Simulation summary

DFT (r2SCAN) predicts that Pd14CuAs (space group Amm2, No. 38) has a hull distance of 51 meV/atom, a cohesive energy per atom of 4.08 eV/atom, a Fermi-level density of states of 1.16 per eV per atom, a band-structure Sommerfeld coefficient γ_band of 43.8 mJ/(mol K²) and a crystal density of 11.41 g/cm3.

DFT (r2SCAN) predicts that MoRuGe (space group P-6m2, No. 187) has a hull distance of 68 meV/atom, a cohesive energy per atom of 5.40 eV/atom, a Fermi-level density of states of 0.32 per eV per atom, a band-structure Sommerfeld coefficient γ_band of 2.28 mJ/(mol K²) and a crystal density of 10.3 g/cm3.

DFT (r2SCAN) gives Y4ZnSe3 (space group Pm-3m) a hull distance of 26 meV/atom, a cohesive energy per atom of 4.81 eV/atom, a Fermi-level density of states of 0.44 per eV per atom, a band-structure Sommerfeld coefficient γ_band of 8.24 mJ/(mol K²) and a crystal density of 5.63 g/cm3.

DFT (r2SCAN) gives FePd5Pt6 (space group Immm) a hull distance of 7 meV/atom, a cohesive energy per atom of 5.07 eV/atom, a Fermi-level density of states of 0.98 per eV per atom, a band-structure Sommerfeld coefficient γ_band of 27.6 mJ/(mol K²), a crystal density of 16.31 g/cm3 and a formation enthalpy with spin-orbit coupling of -0.123 eV/atom.

DFT (r2SCAN) gives Ca2Tc2CP2 (space group C2/m, No. 12) a hull distance of 0.0 meV/atom, a cohesive energy per atom of 5.27 eV/atom, a Fermi-level density of states of 0.35 per eV per atom, a band-structure Sommerfeld coefficient γ_band of 5.88 mJ/(mol K²) and a crystal density of 4.70 g/cm3.

DFT (r2SCAN) gives HfMo2Fe9 (space group R-3m, No. 166) a hull distance of 135 meV/atom, a cohesive energy per atom of 4.90 eV/atom, a Fermi-level density of states of 0.53 per eV per atom, a band-structure Sommerfeld coefficient γ_band of 15.1 mJ/(mol K²), a crystal density of 9.15 g/cm3 and a formation enthalpy with spin-orbit coupling of 0.068 eV/atom.

In experiments on Cu3Sn (Pmmn), the density is 8.9 g/cm³ (orthorhombic Cu3Ti type) and the formation enthalpy is -32.8 kJ/mol (orthorhombic Cu3Ti type). DFT (r2SCAN) predicts that ε-Cu3Sn (space group Pmmn, No. 59) has a hull distance of 32 meV/atom, a cohesive energy per atom of 3.70 eV/atom, a Fermi-level density of states of 0.26 per eV per atom, a band-structure Sommerfeld coefficient γ_band of 2.48 mJ/(mol K²), a crystal density of 9.16 g/cm3 and a formation enthalpy with spin-orbit coupling of 0.034 eV/atom.

DFT (r2SCAN) predicts that Mg2Au (space group Pnma) has a hull distance of 0.0 meV/atom, a cohesive energy per atom of 2.80 eV/atom, a Fermi-level density of states of 0.34 per eV per atom, a band-structure Sommerfeld coefficient γ_band of 2.40 mJ/(mol K²), a crystal density of 7.16 g/cm3 and a formation enthalpy with spin-orbit coupling of -0.529 eV/atom.

r2SCAN+rVV10 gives La3BiNSe (space group P2_1/m, No. 11) a hull distance of 117 meV/atom, a cohesive energy per atom of 5.44 eV/atom, a Fermi-level density of states of 0.49 per eV per atom, a band-structure Sommerfeld coefficient γ_band of 6.90 mJ/(mol K²), a crystal density of 6.41 g/cm3 and a formation enthalpy with spin-orbit coupling of -1.651 eV/atom.

DFT (r2SCAN) gives Sr3Ni2Zn2P4 (space group P-3m1) a hull distance of 52 meV/atom, a cohesive energy per atom of 3.72 eV/atom, a Fermi-level density of states of 0.39 per eV per atom, a band-structure Sommerfeld coefficient γ_band of 10.1 mJ/(mol K²) and a crystal density of 4.78 g/cm3.

DFT (r2SCAN) predicts that Ag4ZnGa5 (space group C2/m, No. 12) has a hull distance of 94 meV/atom, a cohesive energy per atom of 2.64 eV/atom, a Fermi-level density of states of 0.28 per eV per atom, a band-structure Sommerfeld coefficient γ_band of 6.6 mJ/(mol K²) and a crystal density of 7.95 g/cm3.

DFT (r2SCAN) gives CaCrMnP2 (space group I-4m2, No. 119) a hull distance of 29 meV/atom, a cohesive energy per atom of 3.97 eV/atom, a Fermi-level density of states of 0.22 per eV per atom, a band-structure Sommerfeld coefficient γ_band of 2.55 mJ/(mol K²) and a crystal density of 3.94 g/cm3.

DFT (r2SCAN) predicts that Fe6CoRh (space group Cmmm, No. 65) has a hull distance of 14 meV/atom, a cohesive energy per atom of 4.90 eV/atom, a Fermi-level density of states of 0.31 per eV per atom, a band-structure Sommerfeld coefficient γ_band of 5.84 mJ/(mol K²) and a crystal density of 8.55 g/cm3.

In the lab, PuTe (NaCl type, Fm-3m) shows a density of 10.33 g/cm³ (X-ray density). r2SCAN+rVV10 predicts that B2 PuTe has a hull distance of 29 meV/atom, a cohesive energy per atom of 4.52 eV/atom, a Fermi-level density of states of 0.99 per eV per atom, a band-structure Sommerfeld coefficient γ_band of 4.68 mJ/(mol K²), a crystal density of 11.19 g/cm3 and a formation enthalpy with spin-orbit coupling of -1.344 eV/atom.

r2SCAN+rVV10 gives Ag5CuBr8 (space group I-4) a hull distance of 38 meV/atom, a cohesive energy per atom of 2.65 eV/atom, a Fermi-level density of states of 0.67 per eV per atom, a band-structure Sommerfeld coefficient γ_band of 22.0 mJ/(mol K²) and a crystal density of 5.72 g/cm3.

DFT (r2SCAN) predicts that FeRu3Ga2 (space group P4/mmm, No. 123) has a hull distance of 34 meV/atom, a cohesive energy per atom of 5.10 eV/atom, a Fermi-level density of states of 0.77 per eV per atom, a band-structure Sommerfeld coefficient γ_band of 10.98 mJ/(mol K²) and a crystal density of 10.39 g/cm3.

DFT (r2SCAN) gives Yb2Cu(BO3)2 (space group C2/m, No. 12) a hull distance of 211 meV/atom, a cohesive energy per atom of 6.05 eV/atom, a Fermi-level density of states of 1.06 per eV per atom, a band-structure Sommerfeld coefficient γ_band of 27.4 mJ/(mol K²), a crystal density of 7.42 g/cm3 and a formation enthalpy with spin-orbit coupling of -2.659 eV/atom.

DFT (r2SCAN) gives Ag2CuIn (space group I-4m2, No. 119) a hull distance of 73 meV/atom, a cohesive energy per atom of 2.98 eV/atom, a Fermi-level density of states of 0.27 per eV per atom, a band-structure Sommerfeld coefficient γ_band of 2.52 mJ/(mol K²) and a crystal density of 9.69 g/cm3.

DFT (r2SCAN) predicts that HfMoN2 (space group Pnma, No. 62) has a hull distance of 15 meV/atom, a cohesive energy per atom of 6.65 eV/atom, a Fermi-level density of states of 0.25 per eV per atom, a band-structure Sommerfeld coefficient γ_band of 2.40 mJ/(mol K²), a crystal density of 11.59 g/cm3 and a formation enthalpy with spin-orbit coupling of -1.255 eV/atom.

DFT (r2SCAN) gives CoRuS4 (space group P2_1/c, No. 14) a hull distance of 15 meV/atom, a cohesive energy per atom of 4.37 eV/atom, a Fermi-level density of states of 0.18 per eV per atom, a band-structure Sommerfeld coefficient γ_band of 2.58 mJ/(mol K²) and a crystal density of 5.47 g/cm3.

DFT (r2SCAN) predicts that La2Ni3Rh (space group R-3m, No. 166) has a hull distance of 42 meV/atom, a cohesive energy per atom of 4.95 eV/atom, a Fermi-level density of states of 0.67 per eV per atom, a band-structure Sommerfeld coefficient γ_band of 9.48 mJ/(mol K²) and a crystal density of 9.16 g/cm3.

DFT (r2SCAN) predicts that UCo3 (space group R-3m, No. 166) has a hull distance of 10 meV/atom, a cohesive energy per atom of 4.98 eV/atom, a Fermi-level density of states of 1.06 per eV per atom, a band-structure Sommerfeld coefficient γ_band of 9.96 mJ/(mol K²), a crystal density of 12.47 g/cm3 and a formation enthalpy with spin-orbit coupling of -0.097 eV/atom.

DFT (r2SCAN) predicts that LaIrGa4 (space group Cmcm, No. 63) has a hull distance of 49 meV/atom, a cohesive energy per atom of 4.41 eV/atom, a Fermi-level density of states of 0.31 per eV per atom, a band-structure Sommerfeld coefficient γ_band of 4.32 mJ/(mol K²), a crystal density of 8.78 g/cm3 and a formation enthalpy with spin-orbit coupling of -0.667 eV/atom.

DFT (r2SCAN) predicts that Sc3AuO (space group I4/mcm, No. 140) has a hull distance of 0.0 meV/atom, a cohesive energy per atom of 5.46 eV/atom, a Fermi-level density of states of 0.25 per eV per atom, a band-structure Sommerfeld coefficient γ_band of 2.90 mJ/(mol K²), a crystal density of 6.97 g/cm3 and a formation enthalpy with spin-orbit coupling of -1.810 eV/atom.